{"formula": "Y₃Ni₂Ag", "sg": "P4/mmm", "xc": "PBEsol", "lowest zone-centre optic mode frequency (negative when imaginary) [cm-1]": 57.98}